DFT results

Al₂La₆GeS₁₄ [P3] by DFT (r2SCAN) => G 31.2 GPa, Young modulus 80.0 GPa, Poisson's ratio (μ) 0.28, calculated density 4.30 g cm⁻³, K 60.5 GPa, universal elastic anisotropy index 0.26
TiLi₂K₂Se₄ [C222] by DFT (r2SCAN) => formation energy per atom -1.47 eV per atom
WTi [Imma] by DFT (PBEsol) => D(E) averaged from about 0.2 eV below to about 0.2 eV above E_F 1.155 states/eV per atom, Fermi-surface average of v_F 3.535 10⁵ m/s, Drude plasma energy ħω_p averaged over directions 5.425 eV, orientation-averaged ρλ product 7.305 10⁻¹⁶ Ω m²
Y₄C₃ [I4̄3d] by DFT (r2SCAN) => per-axis rms displacement of Y atoms from equilibrium at 0 K 0.038 Å, per-axis rms displacement of C atoms from equilibrium at 0 K 0.068 Å
C₈H₁₀Cl₂O₄Pb₂ [P2₁/c] by r2SCAN+rVV10 => band gap pressure coefficient 16.8 meV/GPa, theoretical band gap volume deformation potential -0.38 eV, theoretical direct band gap deformation potential ∂E_g,dir/∂ln V -0.38 eV, K 22.9 GPa
yttrium sulfide fluoride (YSF) [P6₃/mmc], electrons as charge carriers by HSE06 + spin-orbit coupling => Seebeck coefficient S at T = 900 K and doping concentration 1e+18 cm⁻³ -706 uV/K, Seebeck coefficient S at T = 900 K and doping concentration 1e+19 cm⁻³ -508 uV/K, Seebeck coefficient S at T = 900 K and doping concentration 1e+20 cm⁻³ -312 uV/K, Seebeck coefficient S at T = 900 K and doping concentration 1e+21 cm⁻³ -137 uV/K
RhSbS3 [Pnma], S on Sb's site by r2SCAN with HSE06 band edges => zero-phonon line for electron capture in charge state +1 0.76 eV, relaxation energy E_rel (electron capture, initial charge +1) 0.43 eV, mean phonon energy ħω for electron capture at q = +1 15 meV, Huang–Rhys factor (lower bound) for electron capture in the +1 charge state 29.7, classical energy barrier to non-radiative electron capture by the defect in charge state +1 0.06 eV
C₅H₅Br₅ [P2₁/c] by r2SCAN+rVV10 => ΔE_hull 127 meV atom⁻¹, cohesive energy 3.89 eV per atom, calculated density 3.21 g cm⁻³